Calculated properties

CuNiO2 [P3121], compare: mixture by LDA → band gap calculated within the local density approximation 0.00 eV; vs expt.: CuNiO2 (phase not stated): band gap = 2.4 eV (sol-gel film on p-Si)
Hf2BiCsO6 [Pmc2_1], compare: mixture by LDA → band gap calculated within the local density approximation 3.96 eV
InAg2La [Fm-3m], compare: mixture by LDA → band gap calculated within the local density approximation 0.00 eV